In2CrCl4 (I4/mmm) / r2SCAN+U+rVV10 / bandwidth of hyperbolic dispersion: 0.26 eV / mean ε2 over 800–2500 nm (interband only, no Drude term): 1.4
CaZr₄Ir₅ intermetallic (P4/mmm, No. 123) / r2SCAN / bandwidth of hyperbolic dispersion: 0.00 eV / mean ε2 over 800–2500 nm (interband only, no Drude term): 38